Computed values

crystal; symmetry; theory; remark; result
Ge7Si5; No. 8; PBE; -; "cell volume V 533.6 Å³; number of formula units Z 2"
IrBiS; No. 198; r2SCAN+rVV10; -; "unit-cell volume 233.9 Å³; number of formula units Z 4"
B2 MnPt; -; r2SCAN; not the ground state; "cell volume 30.11 Å³; number of formula units Z 1; volume per atom 15.05 Å³"
Cs2Ag2ZrSe4; C222; SevenNet-0+D3(BJ) (machine-learned potential); -; conventional cell volume (18 atoms) 561.2 Å³
AlCoMgO4; No. 74; r2SCAN; -; "cell volume (28 atoms) 263.8 Å³; volume per atom 9.420 Å³"
KAgUCl6; P-31c; r2SCAN+U; -; "unit cell volume 572.8 Å³; number of formula units Z 2"
ZnPtPu; No. 74; PBE; -; unit cell volume (12 atoms) 226.4 Å³
MgZnIn; P-62m; WC; -; "unit cell volume 179.1 Å³; number of atoms in the cell 9; volume per atom 19.90 Å³"
NbTaPdS6; No. 8; PBE+D3(BJ); -; "volume of the unit cell (18 atoms) 333.9 Å³; volume per atom 18.55 Å³"
PbMg8Cd7O16; P-1; r2SCANh; -; "cell volume 363.5 Å³; number of atoms in the cell 32"
In2AuNi3; No. 107; PBEsol; -; "cell volume V 187.2 Å³; number of atoms in the cell 12"
CdBi2Se4; No. 166; r2SCAN+D4; -; "cell volume V (hexagonal axes) 575.8 Å³; number of atoms in the cell 21"
Sn2Ni3Mn3; No. 99; PBEsol; -; volume of the unit cell (8 atoms) 105.9 Å³
PdNiLaAs2; No. 119; r2SCAN; -; cell volume V (10 atoms) 184.8 Å³
WO3; No. 6; r2SCAN; -; "unit cell volume 442.7 Å³; number of formula units Z 7"
Pt2TaB; No. 180; r2SCAN; -; "volume of the unit cell 174.7 Å³; number of formula units Z 3; volume per atom 14.56 Å³"
Ag24Sb7NS32; No. 8; r2SCAN; -; volume of the unit cell (128 atoms) 2995 Å³
Ga2Al4PAs2Sb3; No. 6; PET-OMat-S (machine-learned potential); -; "conventional cell volume 314.7 Å³; number of formula units Z 1; volume per atom 26.23 Å³"
GePb2SiC3Sn; No. 1; r2SCAN; -; "cell volume (8 atoms) 144.8 Å³; volume per atom 18.10 Å³"
GaCd2Cu3; No. 194; r2SCAN; -; "cell volume V 177.8 Å³; number of atoms in the cell 12"
Sn2InNi; No. 129; r2SCAN; -; "unit cell volume 175.0 Å³; number of formula units Z 2"
Mg2AlTi9N12; P-3m1; r2SCAN; -; "cell volume V (Z = 1) 225.8 Å³; volume per atom 9.410 Å³"
CoMn2; No. 141; MEAM (force field); not the ground state; "conventional cell volume 281.8 Å³; number of formula units Z 8; volume per atom 11.74 Å³"
BiCdO2Cl; P21/m; MS2; -; unit-cell volume (Z = 2) 189.6 Å³